DFT results

rVV10 run on Tl2HfSe3 (P21/m), sheet, 1 layer finished: surface electron affinity χ = 3.27 eV
r2SCAN+rVV10 run on La5YSe6 (C2/m) finished: stiffness coefficient c46 = 32.2 GPa
MACE-MPA-0 (machine-learned potential) run on ScTiP2 (#166), on the lattice of ScHfP2 finished: single-crystal elastic constant C44 = 79.40 GPa, ν_VRH = 0.137, speed of sound (longitudinal, polycrystalline) = 6.743 km/s, polycrystalline transverse sound velocity = 4.374 km/s, Debye temperature ΘD from the average sound velocity = 545.4 K
r2SCAN+rVV10 with HSE06 band edges run on GaTeCl (Pnnm), Ga vacancy (remark: further charges may be stable) finished: ε(2-/3-) − Ev = 2.16 eV, Ec − ε(2-/3-) = 0.87 eV